DFT results

We ran PBEsol+DMFT on RhIn2 in Fm-3m and found that its electronic heat capacity coefficient γ is 3.738 mJ/(mol K²).
We ran PBEsol+DMFT on a (001) film of TiIn (about 10 Å thick ({10-10} on the underlying hexagonal axes), with Cd for the outermost In) and found that its electronic heat capacity coefficient γ is 12.372 mJ/(mol K²).
We ran DFT (r2SCAN) on AgAu4 in I4/m and found that its energy above hull is 4 meV/atom, its cohesive energy is 3.36 eV/atom, its states at Fermi level is 0.26 per eV per atom, its unenhanced Sommerfeld coefficient is 3.05 mJ/(mol K²), its density is 17.02 g/cm³ and its formation energy with spin-orbit coupling is -0.042 eV/atom.
We ran PBEsol+DMFT on Cu3TeF8 in C222 and found that its electronic heat capacity coefficient γ is 44.23 mJ/(mol K²).
When CaCu5-type YNi5 is calculated with DFT (r2SCAN), the heat capacity at constant pressure at 300 K is 144.6 J/(mol K), the specific heat at 300 K is 0.379 J/(g K) and the electrons part of heat capacity is 3.0 J/(mol K).
When hexagonal NbAl in P-6m2 is calculated with DFT (r2SCAN), the entropy at 298.15 K is 55.94 J/(mol K).
When monoclinic Rb2CdP2O7 in P21/c is calculated with DFT (r2SCAN), the vibrational entropy (50 K) is 44 J/(mol K), the vibrational entropy (100 K) is 110 J/(mol K), the vibrational entropy (200 K) is 214 J/(mol K), the vibrational entropy (298 K) is 292 J/(mol K), the vibrational entropy (600 K) is 460 J/(mol K) and the vibrational entropy (1000 K) is 601 J/(mol K).
We ran DFT (r2SCAN) on amorphous Co61Fe23P16 (remark: a learned potential made the glass) and found that its vibrational entropy at 300 K is 3.43 k_B per atom and its zero-point energy is 39.5 meV/atom.
We ran DFT (r2SCAN) on tetragonal Ti4VH10 in I4/m and found that its energy above hull is 10 meV/atom, its cohesive energy is 3.60 eV/atom, its states at Fermi level is 0.42 per eV per atom, its unenhanced Sommerfeld coefficient is 14.8 mJ/(mol K²) and its density is 3.99 g/cm³.
When hexagonal MnGa2Al6 in P-62m (uniaxially strained by -2% along [0001]) is calculated with PBEsol+DMFT, the electronic heat capacity coefficient γ is 7.560 mJ/(mol K²).
We ran PBEsol+DMFT on tetragonal NbAlC in P4/nmm and found that its electronic heat capacity coefficient γ is 3.321 mJ/(mol K²).
We ran DFT (r2SCAN) on rhombohedral Au2SiBi in R-3m and found that its energy above hull is 94 meV/atom, its cohesive energy is 3.37 eV/atom, its states at Fermi level is 0.39 per eV per atom, its unenhanced Sommerfeld coefficient is 3.68 mJ/(mol K²), its density is 12.41 g/cm³ and its formation energy with spin-orbit coupling is 0.087 eV/atom.
When IrPdPt6 in P4/mmm is calculated with DFT (r2SCAN), the energy above hull is 37 meV/atom, the cohesive energy is 5.64 eV/atom, the states at Fermi level is 1.42 per eV per atom, the unenhanced Sommerfeld coefficient is 26.80 mJ/(mol K²) and the density is 20.18 g/cm³.
We ran PBEsol+DMFT on Ti2InN MAX phase and found that its electronic heat capacity coefficient γ is 6.924 mJ/(mol K²).
When G-phase Ti6Ni7Al16 is calculated with DFT (r2SCAN), the vibrational entropy (50 K) is 26 J/(mol K), the vibrational entropy (100 K) is 145 J/(mol K), the vibrational entropy (200 K) is 435 J/(mol K), the vibrational entropy (298 K) is 670 J/(mol K), the vibrational entropy (600 K) is 1140 J/(mol K) and the vibrational entropy (1000 K) is 1499 J/(mol K).
When tetragonal HfCo2BGe in I4mm is calculated with PBEsol+DMFT, the electronic heat capacity coefficient γ is 8.655 mJ/(mol K²).